First-principles data

AsS₂ (C2/m); r²SCAN+rVV10; V/N: 21.5 Å3/atom
Hf₃Te₂Se (R32); optB88-vdW; V/N: 22.7 Å3/atom
Co3SnSi (Pmmm); r2SCAN; V/N: 12.9 Å3/atom
CrCu₃ (Pm3̄m); PBEsol (remark: not the ground state); V/N: 12.2 Å3/atom